formula	symmetry	theory	remark	result
scandium orthotantalate	#4	DFT (PBE)	doubtful	hole mass (harmonic mean over directions) 3.175 m_e
Ti6Si2B	#189	r2SCAN+rVV10	-	density 4.51 g/cm³; energy above competing phases -20 meV/atom; cohesive energy 5.76 eV/atom; states at Fermi level 0.51 per eV per atom
cubic lanthanum aluminium oxide	#221	DFT (PBE)	-	mean electron mass 0.53 m_e
AuCaSb	#186	hybrid DFT (HSE06)	-	calculated band gap 0.00 eV